DFT results

r2SCAN+U predicts that MnSb2O6 (P321) has a VBM offset between the two spin channels of 0.17 eV and an opposite-spin conduction band edge above the CBM of 0.09 eV.
r2SCAN+U predicts that MnSnMoO6 (P42nm) has a VBM offset between the two spin channels of 0.92 eV and an opposite-spin conduction band edge above the CBM of 1.28 eV.
r2SCAN+U gives Li4MnV3O8 (C2/m) a VBM offset between the two spin channels of 0.22 eV and an opposite-spin conduction band edge above the CBM of 0.16 eV.
r2SCAN+U predicts that Tl2LaCu3F12 (P-1) has a VBM offset between the two spin channels of 0.11 eV and an opposite-spin conduction band edge above the CBM of 1.77 eV.